compound & symmetry & method & result \\
\hline
Cu2Ga2TeS3 & C2 & r2SCAN & band center ε_5s − E_VBM of occupied Te states -11.62 eV; Te 5p electron count per atom (filled states) 4.4; band center ε_5p − E_VBM of occupied Te states -3.14 eV; S 3p electron count per atom (filled states) 4.7; band center ε_3p − E_VBM of occupied S states -4.34 eV \\
monoclinic TlLiRbI3 & P2_1/m, monoclinic & r2SCAN+rVV10 & band center ε_5p − E_VBM of occupied I states -1.54 eV \\
KCaAsCl6 & P312 & r2SCAN+rVV10 & band center ε_3p − E_VBM of occupied Cl states -1.80 eV \\
K2ThBr2Cl4 & I4/mmm & r2SCAN+rVV10 & band center ε_4p − E_VBM of occupied Br states -0.88 eV; Cl 3p electron count per atom (filled states) 5.5; band center ε_3p − E_VBM of occupied Cl states -1.34 eV \\
monoclinic Fe2TlCsCl6 & C2/c, monoclinic & r2SCAN+U+rVV10 & band center ε_3d − E_VBM of occupied Fe states -3.71 eV; Cl 3p electron count per atom (filled states) 5.6; band center ε_3p − E_VBM of occupied Cl states -2.65 eV \\
monoclinic SnAg4Br6 & Cm, monoclinic & r2SCAN+rVV10 & band center ε_4p − E_VBM of occupied Br states -3.52 eV \\
monoclinic SnCaRbCl5 & C2/c, monoclinic & r2SCAN+rVV10 & band center ε_3p − E_VBM of occupied Cl states -2.38 eV \\
monoclinic TiPu2K3S6 & C2/m, monoclinic & r2SCAN & band center ε_3d − E_VBM of occupied Ti states -2.35 eV; S 3p electron count per atom (filled states) 4.8; band center ε_3p − E_VBM of occupied S states -3.10 eV \\